Calculated properties

a learned potential, in random cells that it relaxed and DFT didn't gives NaLiB2C2 (P63/mmc) (pair: Li Na) a chemical ordering energy from an ML potential on its own optimized structures, without DFT reoptimization of 32 meV atom⁻¹.